DFT results

[BEEF-vdW] C12H16Cl2AuN4O2 (space group P-1) (remark: doubtful: the average over energy may be far from the value at the Fermi level itself, and can even change the other way): electronic DOS in a window of about ±0.4 eV centered on the Fermi energy = 0.074 states/eV per atom
[HSE12s] ordered Zn0.5Cd1.5TaPd9 (space group I4mm, tetragonal): electronic DOS in a window of about ±0.4 eV centered on the Fermi energy = 0.399 states/eV per atom
[DFT-PBEsol] intermetallic RuPtNi2 (space group P4/mmm, tetragonal), palladium dopant on a platinum site, 1 in 8: electronic DOS in a window of about ±0.4 eV centered on the Fermi energy = 1.293 states/eV per atom
[r²SCAN+SOC] Si6C (space group R3m): electronic DOS in a window of about ±0.4 eV centered on the Fermi energy = 0.068 states/eV per atom
[DFT-r2SCAN] intermetallic Ru5Ni3 (space group P-6m2, hexagonal): electronic DOS in a window of about ±0.4 eV centered on the Fermi energy = 1.149 states/eV per atom
[HISS] silver manganese vanadium sulfide (Ag3Mn3VS8) (space group R-3m, rhombohedral): electronic DOS in a window of about ±0.4 eV centered on the Fermi energy = 0.115 states/eV per atom, near-EF spin polarization = 99.90 %, largest local magnetic moment (spin contribution) = 4.226 μB
[OFR2] intermetallic Ba4Sr5Ir (space group I4/mmm, tetragonal), neutral barium vacancy defect, 30-atom cell: electronic DOS in a window of about ±0.4 eV centered on the Fermi energy = 1.186 states/eV per atom
[DFT-PBEsol] intermetallic Pd3Ni2 (space group C2/c, monoclinic), neutral nickel-on-palladium antisite (next to 6 Ni and 6 Pd), 30-atom cell: electronic DOS in a window of about ±0.4 eV centered on the Fermi energy = 1.491 states/eV per atom, near-EF spin polarization = -56.24 %, total magnetic moment per cell = 15.4 μB, largest local magnetic moment (spin contribution) = 0.852 μB
[DFT (LDA)] tantalum phosphide (Ta3P5) (space group Cmcm, orthorhombic), +1.5% biaxial strain in the (010) plane: electronic DOS in a window of about ±0.4 eV centered on the Fermi energy = 0.530 states/eV per atom
[DFT-PBEsol] ordered Ba0.5Ca0.5NbB4 (space group Immm, orthorhombic): electronic DOS in a window of about ±0.4 eV centered on the Fermi energy = 0.271 states/eV per atom
[DFT-HSE06] niobium molybdenum oxide (NbMo2O8) (space group C2/m, monoclinic): electronic DOS in a window of about ±0.4 eV centered on the Fermi energy = 0.166 states/eV per atom
[DFT-r2SCAN] intermetallic FePtCu2 (space group I-4m2, tetragonal), neutral iron-on-copper antisite (site 1 of 2), 32-atom cell: electronic DOS in a window of about ±0.4 eV centered on the Fermi energy = 0.564 states/eV per atom, near-EF spin polarization = -55.98 %, total magnetic moment per cell = 32.01 μB, largest local magnetic moment (spin contribution) = 3.344 μB